First-principles data

r2SCAN+rVV10 predicts that C<sub>14</sub>H<sub>16</sub>CuN<sub>8</sub>O<sub>10</sub> [P-1] has a bulk modulus K of 28 GPa. r²SCAN predicts that La2RuPd [Amm2] has a bulk modulus K of 68 GPa. r2SCAN+U+rVV10 gives Fe(NH<sub>3</sub>)<sub>2</sub>C<sub>2</sub>O<sub>4</sub> [C2/c] a bulk modulus K of 24 GPa. PET-OMAD-S+D3(BJ) (machine-learned potential) gives GeInTe<sub>3</sub> [R-3] a bulk modulus K of 39 GPa. PET-OMat-S (machine-learned potential) gives strontium cadmium phosphide (Sr<sub>2</sub>CdP<sub>2</sub>) [P3m1] a bulk modulus K of 34 GPa. r²SCAN predicts that calcium bismuth rhodium oxide (CaBi<sub>2</sub>RhO<sub>6</sub>) [P2<sub>1</sub>/c] has a bulk modulus K of 76 GPa. r2SCAN+U predicts that strontium molybdenum trioxide [P2<sub>1</sub>/m] has a bulk modulus K of 177 GPa. r2SCAN+rVV10 predicts that intermetallic BaAu<sub>2</sub>InBi [I-4m2] has a bulk modulus K of 63 GPa. r²SCAN gives 1T-PdSe2 [P-3m1] a bulk modulus K of 49 GPa. r2SCAN+rVV10 predicts that CdGaSbTe [R3m] has a bulk modulus K of 48 GPa. r2SCAN+rVV10 gives lanthanum bismuth antimonide (LaBiSb) [Cmce] a bulk modulus K of 56 GPa. r2SCAN+rVV10 gives Ba2ZnAsP [Pmmn] a bulk modulus K of 44 GPa.